cubic V₃Zn [Pm3̄n]
functional: PBEsol
volume of the unit cell (Z = 2): 103.9 Å³

orthorhombic NbO(PO₄) [P2₁2₁2₁]
functional: r2SCAN+rVV10
volume of the unit cell: 392.3 Å³
number of atoms in the cell: 28

trigonal GaAl₂As₂Bi [P3m1]
functional: r²SCAN
volume of the unit cell: 154.5 Å³
number of atoms in the cell: 6
volume per atom: 25.75 Å³

tetragonal TaP [I4₁md]
functional: HSE06
volume of the unit cell: 124.7 Å³
number of formula units Z: 4

orthorhombic MgHg₂Zn₃Se₆ [Pmm2]
functional: r²SCAN
volume of the unit cell: 305.4 Å³
number of formula units Z: 1
volume per atom: 25.45 Å³

tetragonal ordered Sn₀.₂₅Si₀.₇₅S₂ [I4̄]
functional: r2SCAN+rVV10
volume of the unit cell: 584.2 Å³
number of atoms in the cell: 24
volume per atom: 24.34 Å³

triclinic PbHg₆Al₈Te₂₀ [P1]
functional: r2SCAN+rVV10
volume of the unit cell (Z = 1): 1146 Å³
volume per atom: 32.73 Å³

PtNiSi [P3m1]
functional: MACE-MPA-0 (machine-learned potential)
volume of the unit cell (6 atoms): 82.55 Å³

monoclinic Ge₂Si₅C₅ [Cm]
functional: PET-OMat-S (machine-learned potential)
volume of the unit cell (24 atoms): 387.2 Å³

orthorhombic ScMnCo [Imma]
functional: PBEsol
remark: not the ground state
volume of the unit cell (12 atoms): 158.3 Å³
volume per atom: 13.19 Å³

Ag2AlTlS4 [I-4]
functional: PET-OMat-S (machine-learned potential)
volume of the unit cell (16 atoms): 383.3 Å³

tetragonal TaMoN [P4/nmm]
functional: PBE
volume of the unit cell (Z = 2): 75.06 Å³
volume per atom: 12.51 Å³

rhombohedral BaPt₃ [R3̄m]
functional: r²SCAN
volume of the unit cell (hexagonal axes, 12 atoms): 295.4 Å³

trigonal TiWSSe₃ [P3m1]
functional: GFN1-xTB (tight binding)
remark: doubtful: it relaxed to a cell whose proportions differ from the given one's by over 8%
volume of the unit cell (6 atoms): 109.7 Å³

tetragonal Y₂Cu₂In [P4/mbm]
functional: HSE06
volume of the unit cell: 214.8 Å³
number of atoms in the cell: 10

Ca4P2Te [Pnma]
functional: r²SCAN
volume of the unit cell (28 atoms): 784.6 Å³

Mg4AlSn [P4/mmm]
functional: r²SCAN
volume of the unit cell (Z = 1): 150.3 Å³
volume per atom: 25.05 Å³

trigonal YScAlN₃ [P3m1]
functional: PBE
volume of the unit cell (6 atoms): 69.34 Å³
volume per atom: 11.56 Å³

tetragonal AgHg₂AlSe₄ [I4̄2m]
functional: r²SCAN
volume of the unit cell: 432.1 Å³
number of atoms in the cell: 16
volume per atom: 27.01 Å³

Ag4V2O7 [Pbca]
functional: r2SCAN0
volume of the unit cell: 2854 Å³
number of formula units Z: 16
volume per atom: 13.72 Å³

hexagonal Rb₈AuIn₁₁ [P6₃/m]
functional: r²SCAN
volume of the unit cell (Z = 2): 1619 Å³

orthorhombic Ca₃MgO₄ [Cmmm]
functional: r²SCAN
volume of the unit cell (Z = 2): 203.4 Å³

MgCdCu2O4 [P4mm]
functional: rev-vdW-DF2
volume of the unit cell: 106.3 Å³
number of formula units Z: 1

hexagonal TaCr₂ [P6₃/mmc]
functional: vdW-DF3-opt1
volume of the unit cell: 162.1 Å³
number of formula units Z: 4

LiCaAlF6 [P-31c]
functional: r²SCAN
volume of the unit cell: 207.9 Å³
number of atoms in the cell: 18

tetragonal ErUPt₆ [P4/mmm]
functional: r2SCAN+rVV10
volume of the unit cell: 136.7 Å³
number of formula units Z: 1

cubic Sr₂HfPbO₆ [Fm3̄m]
functional: r²SCAN
volume of the unit cell (Z = 4): 579.5 Å³

orthorhombic MnFeCo₃Ni₃ [Cmmm]
functional: MEAM (force field)
volume of the unit cell (Z = 4): 360.0 Å³
volume per atom: 11.25 Å³

orthorhombic Cu₈ZnAl₄ [Pmm2]
functional: r²SCAN
volume of the unit cell: 168.5 Å³
number of atoms in the cell: 13

monoclinic Sr₂FePdO₆ [P2₁/c]
functional: r2SCAN+U
volume of the unit cell: 240.8 Å³
number of atoms in the cell: 20

orthorhombic PdTiF₈ [Imm2]
functional: PBE
volume of the unit cell (Z = 2): 273.2 Å³
volume per atom: 13.66 Å³

tetragonal NaAl₂OF₅ [P4/mmm]
functional: r²SCAN
volume of the unit cell: 96.66 Å³
number of atoms in the cell: 9